Computed values

compound	symmetry	case	functional	remark	avg. in-plane stress (+ = tension) [GPa]
L12 Pt3Fe	Pm-3m, #221	+1.6% biaxial strain in the (001) plane	LDA	not the ground state	4.714